Computed values

r2SCAN+SOC run on Hf₃Nb₃Pd₂ (space group Immm) (remark: doubtful: the cell and its end members may not have kept one structure) finished: formation energy referenced to the Cmmm phases of Nb₃Pd and Hf₃Pd = 45.58 meV atom⁻¹